DFT (r2SCAN) predicts that the hexagonal Nb$_{5}$N$_{6}$ (11$\bar{2}$1) surface (P6$_{3}$/mcm) has a specific surface energy of 2.27 J m⁻².
DFT (r2SCAN) gives the antifluorite dimagnesium carbide (110) surface (terminated by a half layer of Mg$_{2}$C over Mg$_{2}$C) a specific surface energy of 1.32 J m⁻².
DFT (r2SCAN) gives the trigonal BaSn$_{2}$ (01$\bar{1}$1) surface (P$\bar{3}$m1) a specific surface energy of 0.48 J m⁻².
r²SCAN+rVV10 gives the orthorhombic Al$_{3}$SbTe$_{3}$ (001) surface (Pmm2) (remark: may be polar) a specific surface energy of 0.64 J m⁻².
r²SCAN+rVV10 gives the monoclinic C$_{8}$H$_{4}$ClN$_{2}$OTl (012) surface (P2$_{1}$/c) (terminated by H over 2 H (out of TlH$_{2}$), Tl (out of TlH$_{2}$) and C) a specific surface energy of 0.20 J m⁻².
PET-MAD-S 1.6 (machine-learned potential) predicts that the (11-20) surface of AgAl6 (R-3m) (7.2 Å film) has a specific surface energy of 1.08 J m⁻².
r²SCAN+rVV10 predicts that the tetragonal In$_{2}$BiAs (110) surface (I$\bar{4}$2d) (terminated by In over BiAs) has a specific surface energy of 0.53 J m⁻².
DFT (r2SCAN) predicts that the triclinic Gd$_{3}$(BO$_{3}$)S$_{3}$ (001) surface (P$\bar{1}$) (terminated by S over S and Gd) has a specific surface energy of 0.57 J m⁻².